r²SCAN+rVV10 and r²SCAN gives 2H-MoSe2 (space group P63/mmc) a centre of the most intense infrared absorption band of 287 1/cm, an IR intensity of the most intense mode of 83.1 km/mol, a summed IR intensity ΣI_IR of 90.1 km/mol and a highest polar longitudinal optical phonon frequency of 355 1/cm.